Ba2 Bi3 Pd4 Pt1 (P-4m2) was studied in r²SCAN+rVV10, where its ε_2^inter(0.5 eV) equals 71, its ε_2^inter(0.75 eV) equals 38, its ε_2^inter(1 eV) equals 15, its ε_2^inter(1.25 eV) equals 15, its ε_2^inter(1.5 eV) equals 15 and its ε_2^inter(2 eV) equals 14.